First-principles data

Formula  Space group  Theory  Remark  Result
WNbMo2  Imm2  PET-OMat-S (machine-learned potential)  -  unit cell volume 131.5 Å³; number of atoms in the cell 8
As2 Se4 Sr1  P1, #1  optB88-vdW  -  unit cell volume 206.9 Å³; number of atoms in the cell 7
W₅Te₈ (tungsten telluride)  C2/m, #12  DFT (PBEsol)  -  unit cell volume 604.5 Å³; number of atoms in the cell 26
Co2AlSi2  P-3m1  DFT-LDA  -  unit cell volume (Z = 1) 59.09 Å³; volume per atom 11.82 Å³
Ti₂IrAg intermetallic  P4/mmm, #123  DFT (PBEsol)  -  unit cell volume 61.94 Å³; number of formula units Z 1
Ti3Pd2PtGe2Si  Amm2  r2SCAN meta-GGA  -  unit cell volume (18 atoms) 274.9 Å³
PtCoNi₆ intermetallic  Pmm2, #25  MACE-MPA-0 (machine-learned potential)  -  unit cell volume 92.84 Å³; number of atoms in the cell 8; volume per atom 11.61 Å³
NbRu intermetallic  P4/mmm, #123  MACE-MPA-0 (machine-learned potential)  -  unit cell volume (Z = 1) 32.03 Å³
Ga1 I1 Te1  Pnnm, #58  r2SCAN+rVV10  -  unit cell volume 415.9 Å³; number of formula units Z 4
Br3 Cl1 S4 Ti2  P1, #1  rVV10  -  unit cell volume 237.5 Å³; number of formula units Z 1
Cd2 Si1 Te4  I4̄2m, #121  AM05  -  unit cell volume (Z = 2) 477.4 Å³; volume per atom 34.10 Å³
YIn₂Ga₂N₅ (yttrium indium gallium nitride)  Immm, #71  SevenNet-0 (machine-learned potential)  -  unit cell volume 242.6 Å³; number of formula units Z 2
Eu1 O4 Sb1  P2₁/c, #14  r2SCAN+rVV10  -  unit cell volume 306.2 Å³; number of atoms in the cell 24
MnPt₄ intermetallic  I4/mmm, #139  DFT (PBE)  -  unit cell volume 152.7 Å³; number of atoms in the cell 10
BaLa₂Zn₃ intermetallic  P4/mmm, #123  DFT (PBEsol)  -  unit cell volume 162.3 Å³; number of atoms in the cell 6; volume per atom 27.05 Å³
TiNbNi₂Zn₂ intermetallic  P3̄m1, #164  HSE06 hybrid DFT  -  unit cell volume 80.79 Å³; number of formula units Z 1
YV2O6  C2/m  r2SCAN meta-GGA  -  unit cell volume 252.6 Å³; number of atoms in the cell 18
Y6CSe3S2  C2/m  r2SCAN meta-GGA  -  unit cell volume 523.9 Å³; number of atoms in the cell 24
Pd₃Fe intermetallic  C2/m, #12  DFT (PBE)  -  unit cell volume 117.9 Å³; number of atoms in the cell 8
Li4AuCl3  Pm-3m  r2SCAN meta-GGA  -  unit cell volume (Z = 1) 140.0 Å³
Hg3 S2 Se4 Zn3  P3m1, #156  PET-MAD-S 1.6 (machine-learned potential)  -  unit cell volume 299.7 Å³; number of atoms in the cell 12
Cs1 Ge2 H6 K1  Pm, #6  DFT-LDA  -  unit cell volume (10 atoms) 167.8 Å³; volume per atom 16.78 Å³
Pt2NiCu2Al5  Cm  r2SCAN meta-GGA  -  unit cell volume (Z = 2) 286.5 Å³; volume per atom 14.32 Å³
K₂SrZn₂S₄ (potassium strontium zinc sulfide)  C2/m, #12  HSE06 hybrid DFT  -  unit cell volume 468.7 Å³; number of atoms in the cell 18; volume per atom 26.04 Å³
YFe₃GaBi intermetallic  P6̄m2, #187  SevenNet-l3i5 (machine-learned potential)  not the ground state  unit cell volume (Z = 1) 114.1 Å³
B2 F1 Li3 O4  Amm2, #38  r2SCAN meta-GGA  -  unit cell volume 181.4 Å³; number of formula units Z 2; volume per atom 9.070 Å³
TiNbRh6Ga4  Cmmm  DFT (PBEsol)  -  unit cell volume (Z = 2) 333.8 Å³
AgTaO₃ (silver tantalum oxide)  R3c, #161  revPBE  -  unit cell volume (hexagonal axes) 383.4 Å³; number of atoms in the cell 30
Lu1 O3 Sb1  R3m, #160  r2SCAN meta-GGA  -  unit cell volume (hexagonal axes, Z = 3) 251.5 Å³
Cd₂HgZnS₄ (cadmium mercury zinc sulfide)  Pmm2, #25  Stillinger-Weber (force field)  -  unit cell volume (8 atoms) 188.4 Å³
Al2 In1 P2 Sb1  Cm, #8  DFT (PBEsol)  -  unit cell volume 295.5 Å³; number of atoms in the cell 12; volume per atom 24.62 Å³
Nb₃Pb intermetallic  Pm3̄m, #221  DFT (PBE)  -  unit cell volume 78.99 Å³; number of formula units Z 1; volume per atom 19.75 Å³